Calculated properties

According to PBE, hexagonal La5NiPb3 (space group P63/mcm) has a mass per unit volume of 7.85 g cm⁻³, an energy above the convex hull of competing phases of 19 meV/atom, an E_coh of 4.40 eV atom⁻¹ and a N(EF) of 1.20 per eV per atom.
According to PBE, cubic Sr2CuTaO6 (space group Fm-3m) has a mass per unit volume of 6.78 g cm⁻³, an energy above the convex hull of competing phases of 76 meV/atom and an E_coh of 5.70 eV atom⁻¹.
At the r2SCAN level, tetragonal TaCdPbBi (space group P4/nmm) shows a mass per unit volume of 11.80 g cm⁻³, an energy above the convex hull of competing phases of 154 meV/atom, an E_coh of 3.38 eV atom⁻¹ and a N(EF) of 0.46 per eV per atom.
According to PBE, hexagonal NaYSn (space group P63/mmc) has a mass per unit volume of 4.71 g cm⁻³, an energy above the convex hull of competing phases of 22 meV/atom, an E_coh of 3.32 eV atom⁻¹ and a N(EF) of 0.11 per eV per atom.